Calculated properties

1. Y$_{4}$Zr$_{3}$O$_{12}$ [P$\bar{1}$]: r2SCAN bulk modulus B 169 GPa
2. La$_{3}$Ni$_{4}$Zn$_{2}$ [C2/m]: r2SCAN bulk modulus B 82 GPa
3. MgAuZn [Pnma]: r2SCAN bulk modulus B 79 GPa
4. BaMg$_{6}$Ag$_{2}$ [P4/mmm]: PET-OMat-S (machine-learned potential) bulk modulus B 33 GPa
5. ZrGa$_{2}$Ge [I$\bar{4}$m2]: r2SCAN bulk modulus B 107 GPa
6. Ni$_{2}$CuPb [I4/mmm]: LDA bulk modulus B 174 GPa
7. chalcopyrite ZnGeAs$_{2}$: PBEsol bulk modulus B 68 GPa
8. Sr$_{2}$Mg$_{2}$In$_{3}$ [Cmcm]: r2SCAN bulk modulus B 36 GPa